First-principles data

[DFT-r2SCAN] Mn2Ni2PdCu in I4mm: calculated band gap = 0.00 eV